Calculated properties

ZrHfO4 (space group No. 115) by DFT (PBE) -> volume of the unit cell 68.38 Å³, number of formula units Z 1
YSnSb2 (space group No. 123) by AM05 -> volume of the unit cell 117.7 Å³, number of atoms in the cell 4, volume per atom 29.43 Å³
Sc2Au2CdCu (space group I4/mmm) by r²SCAN+SOC -> volume of the unit cell 431.1 Å³, number of formula units Z 4
InAlPAs (space group No. 160) by DFT (PBE) -> volume of the unit cell (hexagonal axes) 300.4 Å³, number of formula units Z 3
Ni2CuIn5 (space group Imm2) by hybrid DFT (HSE06) -> volume of the unit cell 319.7 Å³, number of atoms in the cell 16, volume per atom 19.98 Å³
Cu2TlAlSe4 (space group No. 40) by DFT (PBEsol) -> volume of the unit cell (32 atoms) 745.5 Å³
VPtTe4 (space group No. 10) by DFT (PBEsol) -> volume of the unit cell 148.5 Å³, number of formula units Z 1, volume per atom 24.75 Å³
Sr8TiRuO12 (space group No. 148) by DFT (r2SCAN) -> volume of the unit cell (hexagonal axes, Z = 3) 982.2 Å³
BaCaPdO3 (space group C2/c) by DFT (r2SCAN) -> volume of the unit cell (Z = 4) 372.4 Å³
BaHI (space group No. 129) by r²SCAN+rVV10 -> volume of the unit cell (6 atoms) 170.8 Å³, volume per atom 28.46 Å³
MgSnO2 (space group No. 74) by PBE+D3(BJ) -> volume of the unit cell 261.7 Å³, number of formula units Z 4, volume per atom 16.36 Å³
Pt6AuSb (space group No. 225) by r²SCAN+D3(BJ) -> volume of the unit cell (32 atoms) 509.3 Å³